DFT results

* 2H-AuAlO2 (P63/mmc): DFT (PBEsol) unit cell volume (Z = 2) 88.54 Å³
* Gd2H2Br3Cl (P3m1): r2SCAN+rVV10 unit cell volume (8 atoms) 175.4 Å³
* MgCuOS (Pmmm, orthorhombic): MACE-MPA-0 (machine-learned potential) unit cell volume 58.63 Å³, number of formula units Z 1
* SrHOI (P6_3mc, hexagonal): DFT (r2SCAN) unit cell volume 182.4 Å³, number of atoms in the cell 8
* tetragonal potassium chromium trifluoride: DFT (PBE) unit cell volume (Z = 4) 308.0 Å³
* ZnCd4Se4S (I-4, tetragonal): Stillinger-Weber (force field) unit cell volume 521.4 Å³, number of formula units Z 2, volume per atom 26.07 Å³
* Sn5ZnO6 (P4mm): r2SCAN+D3(BJ) unit cell volume (Z = 1) 205.9 Å³
* Mg7Pb (P-6m2, hexagonal): SCAN unit cell volume 183.6 Å³, number of atoms in the cell 8